{"compound": "Mo1 N2 Si1", "space_group": "P3m1, no. 156", "method": "PET-MAD-S 1.6 (machine-learned potential)", "remark": "without LO-TO splitting", "highest-frequency Γ mode without LO–TO splitting [1/cm]": 1000}